[r2SCAN+rVV10] film of Mg₃NF₃(100) on AlSb(110): work of separation (WoS) = 0.76 J m-2, shortest distance across the interface = 1.96 Å, interface dipole barrier = -2.02 eV